* γ-Ge3N4 (Fd-3m), N vacancy, in equilibrium with the phases into which the crystal would decompose: r2SCAN with HSE06 band edges formation energy with Fermi level at valence band top (charge +3) -1.57 eV, formation energy with Fermi level at valence band top (charge +2) -0.84 eV, formation energy with Fermi level at valence band top (charge +1) 0.08 eV, formation energy with Fermi level at valence band top (charge 0) 2.85 eV, formation energy with Fermi level at valence band top (charge -1) 5.86 eV
* Ta<sub>3</sub>LaO<sub>9</sub> (Pnma, #62), Ta on the La site, in the growth limit that most favours this defect: r2SCAN with HSE06 band edges (remark: further charges may be stable) formation energy with Fermi level at valence band top (charge +2) -4.40 eV, formation energy with Fermi level at valence band top (charge 0) 3.14 eV, formation energy with Fermi level at valence band top (charge -1) 7.20 eV, formation energy with Fermi level at valence band top (charge -2) 11.44 eV, formation energy with Fermi level at valence band top (charge -3) 15.30 eV